When an atomically thin sheet of Y$_6$I$_5$Cl is calculated with PBEsol (remark: doubtful: the cell and its end members may not have kept one structure), the energy of mixing from YCl and YI as such sheets is -0.117 meV/atom.